Simulation summary

Q: What does r²SCAN give for ordered Si0.5Ge0.5 (space group P6_3mc, hexagonal)?
A: The theoretical smallest direct gap is 1.048 eV.

Task: estimate the GFN1-xTB (tight binding) result for Si2CN4 (space group Aea2, orthorhombic) (strained +2.25% in shear between [001] and [100]).
Answer: theoretical smallest direct gap 4.049 eV